Computed values

Q: What does Boltzmann equation in r2SCAN+U give for distorted infinite-layer CaFeO2 (remark: without scattering by spins)?
A: The r2SCAN+U anisotropy ratio (max/min) of the lattice thermal conductivity at 300 K is 1.61, the r2SCAN+U phonon thermal conductivity at 300 K in the direction of poorest heat conduction is 6.17 W/(m K) and the Tr(κ_ph)/3 at 300 K from the phonon Boltzmann equation at the r2SCAN+U level is 8.68 W/(m K).